Calculated properties

Sn2IrZr6 in No. 189 by r²SCAN => DOS at EF 0.93 per eV per atom